sulvanite-type copper tantalum selenide (No. 215), hole transport by r2SCAN with spin–orbit coupling => S at carrier concentration 1e+18 cm⁻³ and T = 300 K 557 uV/K, S at carrier concentration 1e+19 cm⁻³ and T = 300 K 362 uV/K, S at carrier concentration 1e+20 cm⁻³ and T = 300 K 184 uV/K, S at carrier concentration 1e+21 cm⁻³ and T = 300 K 66 uV/K
CaLaGaHfO6 (No. 7) by r2SCAN+U, scaled to measurement => Mn²⁺ luminescence energy from r2SCAN+U 2.13 eV
Sc3SnB (No. 221) by r2SCAN meta-GGA (remark: metallic, and in good metals electrons carry most of the heat) => Wiedemann–Franz estimate of κe at T = 300 K 13 W/mK, B/G 1.18, P-wave velocity VP 6.55 km s⁻¹, S-wave velocity VS 4.14 km s⁻¹, vm 4.55 km s⁻¹, θD 499 K, minimum phonon thermal conductivity 1.1 W/mK
ordered Mg0.5Cd0.5Se (No. 115), -1.5% equibiaxial strain in (100) by r2SCAN meta-GGA => min. optical phonon freq. at Γ (imag. as negative) 39.03 cm-1, direction-averaged optical dielectric constant 5.209, zero-frequency electronic refractive index (directional average) 2.282
LiNb10O18 (No. 14), V_Li^×, Li-rich by r2SCAN meta-GGA (remark: Another defect let the crystal relax to a form that is 18 meV per atom lower, so the crystal is unstable at 0 K, and these numbers are for the undistorted form) => ΔEf without atomic relaxation 1.25 eV, change in total magnetization 0.0 μ_B
Mg4RhPt2 (No. 166) by r2SCAN meta-GGA => real part of the dielectric function at 633 nm -8.9, imaginary part of the dielectric constant at a wavelength of 633 nm 17
NaAgGa2O4 (No. 7) by HSE06 hybrid DFT => magnetization M 0.00 μB per atom
GaAsO3 (No. 54) by r2SCAN meta-GGA => 4p-projected electron count per As site in the occupied bands 1.6, As 4p-band center vs. VBM (occupied states) -4.73 eV, 2p-projected electron count per O site in the occupied bands 4.9, O 2p-band center vs. VBM (occupied states) -3.62 eV
Zr2Al (No. 194), in the unit cell of Ti2Al by r2SCAN meta-GGA => average nearest-neighbor distance ⟨dNN⟩ 2.669 Å, avg. 1NN shell distance (Zr site) 2.891 Å
baryte (barium sulfate) by r2SCAN meta-GGA => formation enthalpy -2.45 eV/atom [measured: formation enthalpy = -1473.2 kJ/mol (298 K)]
Be7SnTe8 (No. 156) by DFT (PBEsol) => B0 56 GPa
BeHgS2 (No. 122) by r2SCAN meta-GGA => formation enthalpy -0.71 eV/atom
SrB2S4 (Cccm), at 300 K by r2SCAN meta-GGA => frequency below which phonons contribute 50% of κL 115 cm-1, frequency below which phonons contribute 90% of κL 278 cm-1
Ca2Ni2Si (No. 43) by r2SCAN meta-GGA => C44 25.4 GPa, C55 36.1 GPa, C66 43.8 GPa
La2Cu3AuSn4 (No. 115) by r2SCAN meta-GGA => formation enthalpy -0.54 eV/atom
Rh2PdInB (No. 123) by r2SCAN meta-GGA => Vzz(Rh) 3.44 ×10²¹ V/m², quadrupole asymmetry parameter for rhodium 0.88, Vzz(Pd) -3.30 ×10²¹ V/m², quadrupole asymmetry parameter for palladium 0.00, magnitude of the Pd quadrupole coupling constant 52.7 MHz, highest nuclear quadrupole resonance frequency of palladium 15.8 MHz